{"formula": "V3Ni4Ga2", "sg": "P-3m1", "xc": "r²SCAN", "convex hull distance ΔE_hull [meV per atom]": 30, "cohesive energy E_c [eV/atom]": 4.53, "total density of states (TDOS) at E_F [per eV per atom]": 0.48, "unrenormalized Sommerfeld coefficient γ_0 [mJ/(mol K²)]": 10.08, "crystallographic density D_x [g/cc]": 8.07}